First-principles data

- Sr$_{2}$CN$_{2}$F$_{2}$ (#164), under uniaxial strain of +0.5% in the [1$\bar{1}$00] direction: SevenNet-l3i5 (machine-learned potential) (remark: without LO-TO splitting) highest-frequency Γ mode without LO–TO splitting 2134 cm⁻¹